Calculated properties

r2SCAN+rVV10 predicts that Ag2CdSiTe4 in I-42m has an isochoric specific heat at 298 K of 0.220 J/(g K). r2SCAN predicts that Zr2TiHfN4 in P3m1 has a formation energy of -1.83 eV/atom. PET-MAD-S 1.6+D3(BJ) (machine-learned potential) predicts that Na₂PdI₆ in R3̄ has a lowest optical phonon at the zone centre (negative if imaginary) of 40.34 cm⁻¹. HSE06 gives Er₃NiGaS₇ in P6₃ an electronic permittivity of 6.59, a refractive index of 2.57, a birefringence of 0.061, a reflectance below the gap of 0.193 and an electronic polarisability of 37.0 Å³ per formula unit. r2SCAN gives Y₃NiRh₂In₃ in P6̄2m an interband ε2 (3 eV) of 12 and an interband ε2 (5 eV) of 7.1. r2SCAN gives YPdAuSn in F4̄3m a states at the Fermi level per eV per atom of its element (Y 4d) of 0.52, a states at the Fermi level per eV per atom of its element (Pd 4d) of 0.18, a states at the Fermi level per eV per atom of its element (Au 5d) of 0.085, a states at the Fermi level per eV per atom of its element (Sn 5s) of 0.037 and a states at the Fermi level per eV per atom of its element (Sn 5p) of 0.34. r2SCAN shifted to the HSE06 gap gives Mg4(CN2)N2 in Pnma a refractive index at long wavelengths of 2.06, an electronic permittivity of 4.24, a refractive index at 589 nm of 2.13, a birefringence at long wavelengths of 0.245, a birefringence at 589 nm of 0.258 and a Abbe number of 21. r2SCAN+rVV10 gives CrTeS in P3m1 a unscreened plasma energy of free electrons of 3.91 eV, a least unscreened plasma energy over polarisations of 1.46 eV, a lowest plasmon of 19.55 eV, an interband onset of 0.31 eV, a sunlight absorbed by an opaque piece of 56 % and a daylight through a 10 nm film of 40 %.